Calculated properties

We ran r²SCAN on the 99Ru Mössbauer spectrum of CaLaRu$_2$Sn$_2$ (P4mm, tetragonal) and found that its Ru Mössbauer isomer shift with respect to ruthenium metal is -0.52 mm/s, its e²qQ for Ru is 0.26 mm/s, its principal component of the electric field gradient at the ruthenium site is 3.30 ×10²¹ V/m² and its Ru-site field-gradient asymmetry parameter is 0.68. We ran HSE06 + spin-orbit coupling on Cu2MoSe4 (I-42m) and found that its undoped thermopower S at 900 K with relaxation time inversely proportional to the DOS is 664 uV/K. When scandium(III) chromate (Sc$_2$Cr$_3$O$_{12}$) (Pbcn, orthorhombic) is calculated with HSE06, the calculated direct band gap is 3.83 eV. We ran r²SCAN on RhPt2 (Immm) and found that its principal component of the electric field gradient at the rhodium site is 0.86 ×10²¹ V/m² and its Rh-site field-gradient asymmetry parameter is 0.76. When Mn2FeSi (F-43m) (on the lattice of Mn2FeGe) is calculated with rMGGAC (remark: doubtful), the DOS near E$_F$ (about ±0.2 eV) is 0.279 states/eV per atom, the average Fermi velocity is 3.324 10⁵ m/s, the spin polarization near the Fermi level is 18.42 % and the largest single-site spin moment (m$_{max}$) is 3.627 μ_B. We ran r²SCAN on NiPd5Ga2 (Pbam) and found that its mean atoms-in-molecules (AIM) charge on Ni is 0.30 e, its mean atoms-in-molecules (AIM) charge on Pd is -0.33 e and its mean atoms-in-molecules (AIM) charge on Ga is 0.68 e. When SrBiO$_3$ (P2$_1$/c, monoclinic) is calculated with r²SCAN, the principal component of the electric field gradient at the strontium site is -5.56 ×10²¹ V/m², the Sr-site field-gradient asymmetry parameter is 0.32, the Sr quadrupolar coupling constant C$_Q$ (absolute value) is 41.0 MHz and the Sr NQR frequency ν$_{NQR}$ (highest line) is 6.78 MHz. We ran r²SCAN on Y$_4$Rh$_3$Zn (Pmmm, orthorhombic) and found that its perceptual lightness L* is 75, its a* value is 8, its CIELAB yellow-blue coordinate b* is 12 and its CIELAB chroma is 14. We ran rMS-RPBEl on Cu8Al (I4/mmm) and found that its DOS near E$_F$ (about ±0.2 eV) is 0.325 states/eV per atom. When ReAl$_6$ (Cmcm, orthorhombic) is calculated with r²SCAN, the interband contribution to ε$_2$ at 0.5 eV is 26, the interband contribution to ε$_2$ at 0.75 eV is 30, the interband contribution to ε$_2$ at 1 eV is 22, the interband contribution to ε$_2$ at 1.25 eV is 21, the interband contribution to ε$_2$ at 1.5 eV is 24 and the interband contribution to ε$_2$ at 2 eV is 30. We ran r²SCAN on Rb3ZnF7 (P4/mbm) and found that its magnetic moment per atom is 0.18 μB/atom. We ran HSE06 with spin-orbit coupling on Ge2As2Te5 (P-3m1) and found that its spin splitting at the bottom of the conduction band with the HSE06 hybrid functional is 0.000 meV, its E$_g$ (HSE06+SOC) is 0.23 eV, its HSE06 spin splitting at the valence band maximum is 0.000 meV, its HSE06 k-linear spin-splitting coefficient at the VBM is 0.00 eV Å, its linear-in-k spin-splitting parameter of the conduction band edge from HSE06 is 0.00 eV Å and its HSE06 lowest direct band gap minus fundamental band gap, both including spin–orbit coupling is 0.02 eV.